First-principles data

HSE06, as a correction to r2SCAN+rVV10 gives orthorhombic ScClF₂ (001) (space group Pmmn, no. 59) a surface ionization energy I from DFT-HSE06 of 9.34 eV and a HSE06 electron affinity of the most stable surface of 3.47 eV.
HSE06, as a correction to r2SCAN+rVV10 predicts that monoclinic BaGdCl₅ (111) (space group C2/c, no. 15) (remark: about 1.2 eV less on a face of like energy) has a surface ionization energy I from DFT-HSE06 of 8.16 eV and a HSE06 electron affinity of the most stable surface of 2.93 eV.
HSE06, as a correction to r2SCAN+rVV10 predicts that rhombohedral SbSiTe₃ (0001) (space group R3̄, no. 148) (atoms: as cut, against: water) has a surface ionization energy I from DFT-HSE06 of 4.46 eV and a surface HSE06 electron affinity of 3.74 eV.
HSE06, as a correction to r2SCAN+rVV10 gives tetragonal Cu₂MgGeTe₄ (001) (space group I4̄2m, no. 121) a surface ionization energy I from DFT-HSE06 of 5.05 eV and a HSE06 electron affinity of the most stable surface of 4.04 eV.
HSE06, as a correction to r2SCAN+rVV10 gives rhombohedral NiNb₃F₁₈ (101̄4) (space group R32, no. 155) (remark: about 0.5 eV more on a face of like energy) a surface ionization energy I from DFT-HSE06 of 11.55 eV and a HSE06 electron affinity of the most stable surface of 8.29 eV.